Computed values

Q: What does r²SCAN+rVV10 give for a-Si-N (27 at.% N, balance Si, ρ = 2.443 g/cm³) (remark: a learned potential made the glass)?
A: The k_min(300 K) in the Cahill-Pohl model is 1.2 W m-1 K-1, the high-temperature limit of the Cahill-Pohl minimum thermal conductivity is 1.5 W m-1 K-1, the longitudinal acoustic (LA) sound velocity v_LA is 8.17 km s⁻¹ and the S-wave velocity is 4.81 km s⁻¹.